First-principles data

* ScHf4Se8 in #166: DFT-r2SCAN D(E_F) 0.34 per eV per atom